DFT results

When Cs2PdSe2 (space group Immm) is calculated with PET-OMAD-S (machine-learned potential), the formation energy per atom is -0.9 eV per atom. When Cs2SnCl5Br (space group I4mm) is calculated with PET-OMat-S+D3(BJ) (machine-learned potential), the formation energy per atom is -1.8 eV per atom. When Bi2O2(BO3) (space group Cmc2_1) is calculated with DFT-r2SCAN, the formation energy per atom is -1.6 eV per atom. We ran r2SCAN+rVV10 on Tl2Y2HfSe6 (space group C2/m) and found that its formation energy per atom is -1.6 eV per atom.